DFT results

## Cd3HgSe4 in Pm, no. 6
DFT (PBEsol) results
cell volume: 227.4 Å³
number of formula units Z: 1

## KNbB2O6 in Pna2_1, no. 33
r2SCAN+rVV10 results
conventional cell volume: 513.2 Å³
number of formula units Z: 4

## Ti4Ru3Cu in Fmmm, no. 69
r2SCAN meta-GGA results
unit cell volume (Z = 8): 924.3 Å³

## Hf4Zn2Ga5 in P2/m, no. 10
SevenNet-l3i5 (machine-learned potential) results
unit cell volume: 195.3 Å³
number of atoms in the cell: 11
volume per atom: 17.75 Å³

## KCu2Si in P63/mmc
r2SCAN meta-GGA results
conventional cell volume (Z = 2): 173.1 Å³
volume per atom: 21.64 Å³

## ordered CdS0.5Se0.5 in Cm, no. 8
Stillinger-Weber (force field) results
unit cell volume (8 atoms): 209.8 Å³

## CdO in Fm-3m
LAK results
volume of the unit cell: 109.9 Å³
number of atoms in the cell: 8

## Mg3Sc3Au2 in P-62m
r2SCAN meta-GGA results
unit cell volume: 171.6 Å³
number of atoms in the cell: 8
volume per atom: 21.45 Å³

## Na5AuO2Te in P4/mmm, no. 123
r2SCAN meta-GGA results
unit-cell volume (Z = 1): 191.2 Å³

## Bi4As3Te in Pm, no. 6
r2SCAN+rVV10 results
unit cell volume (Z = 1): 234.1 Å³

## Hg2Zn2(SO4)3 in R-3c, no. 167
r2SCAN+rVV10 results
cell volume V (hexagonal axes): 1552 Å³
number of formula units Z: 6

## RePt5 in Cmmm, no. 65
SOGGA results
volume of the unit cell (Z = 2): 176.6 Å³

## hexagonal close-packed lithium
r2SCAN meta-GGA results
unit-cell volume: 41.36 Å³
number of atoms in the cell: 2

## In4As3P in P-43m, no. 215
DFT (PBE) results
unit cell volume: 230.5 Å³
number of formula units Z: 1

## wurtzite indium arsenide in P6_3mc, no. 186
r2SCAN+rVV10 results
volume of the unit cell: 112.5 Å³
number of formula units Z: 2
volume per atom: 28.12 Å³

## ordered Mg0.25Cd0.5Zn0.25S in P-42m, no. 111
PET-OMat-S+D3(BJ) (machine-learned potential) results
unit cell volume: 183.3 Å³
number of atoms in the cell: 8
volume per atom: 22.91 Å³

## Bi2TiAlO6 in P4/mmm, no. 123
CHGNet 0.3.0 (machine-learned potential) results
unit-cell volume: 117.4 Å³
number of atoms in the cell: 10

## SrFeRuGe2 in I-4m2, no. 119
r2SCAN meta-GGA results
volume of the conventional unit cell: 187.5 Å³
number of atoms in the cell: 10

## ZrMoS2Te2 in P3m1, no. 156
r2SCAN+rVV10 results
volume of the conventional unit cell (6 atoms): 143.8 Å³

## Co5Pd in R32, no. 155
r2SCAN meta-GGA results
unit cell volume (hexagonal axes): 207.2 Å³
number of formula units Z: 3

## Ti2ReRu in Fm-3m, no. 225
DFT (PBE) results
cell volume (16 atoms): 237.9 Å³
volume per atom: 14.87 Å³

## Rb2Sc2Bi2S in I4/mmm
rVV10 results
unit cell volume: 466.2 Å³
number of atoms in the cell: 14

## Sn2Sb2Te5 in Cm, no. 8
DFT-LDA results
volume of the unit cell: 575.4 Å³
number of atoms in the cell: 18

## In3AlP4 in P3m1
DFT (PBEsol) results
unit cell volume: 192.6 Å³
number of atoms in the cell: 8
volume per atom: 24.08 Å³

## InBAl2SbP3 in Pmm2
DFT (PBEsol) results
unit-cell volume: 167.3 Å³
number of formula units Z: 1
volume per atom: 20.91 Å³

## HgSe (mercury selenide) in Pmmn, no. 59
PET-MAD-S 1.6 (machine-learned potential) results
unit cell volume (12 atoms): 383.0 Å³

## Hf3PdNiCuAl3 in P-6
PET-OMat-S (machine-learned potential) results
cell volume V: 148.7 Å³
number of formula units Z: 1

## Cs2NaLuAl2V8Si14O46 in P2, no. 3
r2SCAN+U+rVV10 results
unit-cell volume (74 atoms): 1037 Å³

## Cs2SnBr2I4 in I4/mmm, no. 139
SevenNet-l3i5+D3(BJ) (machine-learned potential) results
unit cell volume: 738.9 Å³
number of atoms in the cell: 18

## YMgCu4 in F-43m, no. 216
r2SCAN meta-GGA results
unit cell volume (24 atoms): 368.4 Å³
volume per atom: 15.35 Å³

## Y3NiPt2 in P2_1/m, no. 11
r2SCAN meta-GGA results
volume of the conventional unit cell (Z = 2): 258.0 Å³

## VPt2S4Te2 in C2/m, no. 12
r2SCAN+D3(BJ) results
cell volume: 387.1 Å³
number of formula units Z: 2
volume per atom: 21.51 Å³